Simulation summary

Within HSE06, RbBaSrO$_6$Br [R3m] is found to have a computed direct band gap of 2.769 eV.